First-principles data

According to r2SCAN with HSE06 band edges, nickel at the lutetium position in BiLuO3 in No. 62 (in the growth environment that most promotes this defect) has a formation energy in the 0 charge state with the Fermi level at the valence band maximum of 1.36 eV, a formation energy in the -1 charge state with the Fermi level at the valence band maximum of 1.97 eV and a formation energy in the -2 charge state with the Fermi level at the valence band maximum of 5.36 eV.
At the r2SCAN with HSE06 band edges level, hydrogen in an interstitial position in ZnCdS2 in No. 33 (in the growth environment that most promotes this defect) shows a formation energy in the +1 charge state with the Fermi level at the valence band maximum of 0.23 eV and a formation energy in the -1 charge state with the Fermi level at the valence band maximum of 4.42 eV.
At the r2SCAN with HSE06 band edges level, Zr on Sc's site in Sc2S3 in Fddd (site 16g at 0.12 0.12 0.04, in the growth that favours it most) (remark: further charges may be stable) shows a formation energy in the +1 charge state with the Fermi level at the valence band maximum of -1.64 eV and a formation energy in the 0 charge state with the Fermi level at the valence band maximum of 0.33 eV.
At the r2SCAN+rVV10 with HSE06 band edges level, hydrogen in an interstitial position in Ba2Li2SbAs in No. 187 (in the growth environment that most promotes this defect) shows a formation energy in the +1 charge state with the Fermi level at the valence band maximum of 0.65 eV and a formation energy in the -1 charge state with the Fermi level at the valence band maximum of 1.46 eV.
According to r2SCAN+rVV10 with HSE06 band edges, sulfur at the selenium position in ZrSe3 in No. 11 (lattice site 2e (0.74, 0.25, 0.45), growth environment where the defect forms most readily) has a formation energy in the 0 charge state with the Fermi level at the valence band maximum of 0.05 eV.
According to r2SCAN with HSE06 band edges, an oxygen-site vacancy in rock salt CaO (in the growth environment that most promotes this defect) (remark: further charges may be stable) has a formation energy in the +2 charge state with the Fermi level at the valence band maximum of -5.13 eV, a formation energy in the +1 charge state with the Fermi level at the valence band maximum of -3.00 eV and a formation energy in the 0 charge state with the Fermi level at the valence band maximum of 0.92 eV.
At the r2SCAN with HSE06 band edges level, magnesium at the aluminum position in AlInCu2Se4 in No. 82 (in the growth environment that most promotes this defect) shows a formation energy in the 0 charge state with the Fermi level at the valence band maximum of 0.87 eV and a formation energy in the -1 charge state with the Fermi level at the valence band maximum of 0.99 eV.
At the r2SCAN with HSE06 band edges level, hydrogen in an interstitial position in β-CaSiO3 in No. 2 (in the growth environment that most promotes this defect) shows a formation energy in the +1 charge state with the Fermi level at the valence band maximum of -2.27 eV, a formation energy in the 0 charge state with the Fermi level at the valence band maximum of 3.18 eV and a formation energy in the -1 charge state with the Fermi level at the valence band maximum of 6.66 eV.
At the r2SCAN with HSE06 band edges level, an oxygen interstitial in hexagonal GaInO3 (in the growth environment that most promotes this defect) shows a formation energy in the +2 charge state with the Fermi level at the valence band maximum of 1.93 eV, a formation energy in the +1 charge state with the Fermi level at the valence band maximum of 2.37 eV, a formation energy in the 0 charge state with the Fermi level at the valence band maximum of 3.51 eV, a formation energy in the -1 charge state with the Fermi level at the valence band maximum of 6.39 eV and a formation energy in the -2 charge state with the Fermi level at the valence band maximum of 8.81 eV.
According to r2SCAN with HSE06 band edges, fluorine at the oxygen position in Ta7BiO19 in No. 188 (Wyckoff position 12l (0.42, 0.09, 0.65), growth limit with the lowest defect formation energy) (remark: further charges may be stable) has a formation energy in the +1 charge state with the Fermi level at the valence band maximum of -2.62 eV.
At the r2SCAN+rVV10 with HSE06 band edges level, antisite tellurium on the zinc sublattice in ZnMgTe2 in No. 122 (in the growth environment that most promotes this defect) shows a formation energy in the +2 charge state with the Fermi level at the valence band maximum of 0.80 eV, a formation energy in the +1 charge state with the Fermi level at the valence band maximum of 1.07 eV, a formation energy in the 0 charge state with the Fermi level at the valence band maximum of 1.75 eV, a formation energy in the -1 charge state with the Fermi level at the valence band maximum of 3.39 eV and a formation energy in the -2 charge state with the Fermi level at the valence band maximum of 5.07 eV.
At the r2SCAN with HSE06 band edges level, an indium-site vacancy in GaInAg2S4 in No. 82 (in the growth environment that most promotes this defect) (remark: further charges may be stable) shows a formation energy in the +3 charge state with the Fermi level at the valence band maximum of 1.58 eV, a formation energy in the +2 charge state with the Fermi level at the valence band maximum of 1.62 eV, a formation energy in the +1 charge state with the Fermi level at the valence band maximum of 1.77 eV, a formation energy in the 0 charge state with the Fermi level at the valence band maximum of 2.92 eV, a formation energy in the -2 charge state with the Fermi level at the valence band maximum of 4.44 eV and a formation energy in the -3 charge state with the Fermi level at the valence band maximum of 5.99 eV.